Calculated properties

At the HSE06 level, LaCuGe3 in I4mm shows a volume of the unit cell of 197.8 Å³ and a number of formula units Z of 2.

According to PBEsol, Al2AsSb in P-4m2, no. 115 has a volume of the unit cell of 104.0 Å³ and a number of atoms in the cell of 4.

According to r²SCAN, triclinic BiTaO4 has a volume of the unit cell of 326.9 Å³ and a number of atoms in the cell of 24.

According to r2SCAN+rVV10, IrAg2Cu2Al5 in Cm has a unit-cell volume of 306.8 Å³ and a number of formula units Z of 2.

At the PBE level, CaRhAlSi2 in P4/nmm shows a cell volume (10 atoms) of 179.4 Å³ and a volume per atom of 17.94 Å³.

At the PET-OMat-S (machine-learned potential) level, the Mn-Fe-Co-Ni compound Mn3Fe6Co2Ni4 in P-1, no. 2 shows a unit cell volume (15 atoms) of 162.3 Å³.

At the PBEsol level, the indium gallium aluminum phosphide InGa3AlP5 in R3m, no. 160 shows a cell volume V (hexagonal axes) of 636.1 Å³, a number of formula units Z of 3 and a volume per atom of 21.20 Å³.

According to r2SCAN+rVV10, GeMoSe5 in R3m, no. 160 has a conventional cell volume (hexagonal axes) of 457.2 Å³ and a number of atoms in the cell of 21.

According to r²SCAN, La8O3N4 in C2/m, no. 12 has a unit cell volume of 573.0 Å³ and a number of atoms in the cell of 30.

At the HSE06 level, the calcium tin telluride CaSn2Te3 in P-3m1, no. 164 shows a unit cell volume of 195.9 Å³, a number of formula units Z of 1 and a volume per atom of 32.65 Å³.

According to LDA, CdAgCl3 in P-31m has a conventional cell volume (10 atoms) of 224.6 Å³ and a volume per atom of 22.46 Å³.

At the LDA level, the Pt-Cu-Al compound PtCuAl3 in P3m1, no. 156 shows a volume of the unit cell (5 atoms) of 75.26 Å³ and a volume per atom of 15.05 Å³.

According to PBEsol, the cobalt manganese chromium selenide CoMnCr4Se8 in F-43m, no. 216 (remark: not the ground state) has a unit cell volume of 1096 Å³ and a number of atoms in the cell of 56.

According to WC, the Ta-Rh-Co-Cu compound TaRhCoCu in F-43m, no. 216 has a volume of the conventional unit cell (16 atoms) of 211.1 Å³.

According to SevenNet-0+D3(BJ) (machine-learned potential), In2TeSe in P3m1 has a unit cell volume (8 atoms) of 259.0 Å³.

At the r2SCAN+rVV10 level, Cs2PtTe2 in C2/m shows a unit cell volume of 375.0 Å³ and a number of formula units Z of 2.

At the PBEsol level, MgZnSSe in P63mc, no. 186 shows a unit-cell volume of 180.1 Å³ and a number of formula units Z of 2.

According to r2SCAN+D4, Rh2TeBr5 in P-1, no. 2 has a cell volume of 413.1 Å³ and a number of formula units Z of 2.

According to PBEsol, Ag2Ga2SSe3 in C2, no. 5 has a unit cell volume (16 atoms) of 372.8 Å³ and a volume per atom of 23.30 Å³.

At the PBE level, MoP in P63/mmc shows a cell volume (Z = 2) of 58.30 Å³ and a volume per atom of 14.57 Å³.

According to HSE06, the potassium thallium tantalum oxide KTl2TaO4 in Cm, no. 8 has a unit-cell volume (16 atoms) of 354.9 Å³ and a volume per atom of 22.18 Å³.

At the PBEsol level, MgZn4SSe4 in R3m, no. 160 shows a unit cell volume (hexagonal axes) of 671.9 Å³ and a number of formula units Z of 3.

According to PBEsol, SnMg3O4 in P-4m2 has a unit cell volume (Z = 1) of 108.3 Å³.

According to r²SCAN, HfTiN2 in R-3m has a cell volume (hexagonal axes) of 127.3 Å³ and a number of formula units Z of 3.

At the r²SCAN level, Ca4O3 in P-3m1 shows a volume of the conventional unit cell of 1301 Å³ and a number of atoms in the cell of 77.

According to HSE06, A15 Mo3Al has a unit cell volume (8 atoms) of 119.0 Å³ and a volume per atom of 14.87 Å³.

According to MACE-MPA-0 (machine-learned potential), the rubidium gold copper telluride Rb2AuCuTe2 in P-6m2, no. 187 has a unit-cell volume of 204.2 Å³ and a number of formula units Z of 1.

According to MACE-MPA-0 (machine-learned potential), HfTa2C2Si in P-3m1, no. 164 has a cell volume V of 81.61 Å³ and a number of formula units Z of 1.

According to PBEsol, GeSiO4 in P-421m has a cell volume (12 atoms) of 104.4 Å³.

According to GFN1-xTB (tight binding), Ag2ClBr in Amm2, no. 38 has a unit cell volume of 186.9 Å³ and a number of atoms in the cell of 8.

According to LDA, the indium telluride In4Te3 in Pnnm, no. 58 has a volume of the conventional unit cell of 842.0 Å³, a number of atoms in the cell of 28 and a volume per atom of 30.07 Å³.

According to PBEsol, MoSi2-type Hf2Cu has a volume of the conventional unit cell (6 atoms) of 108.1 Å³.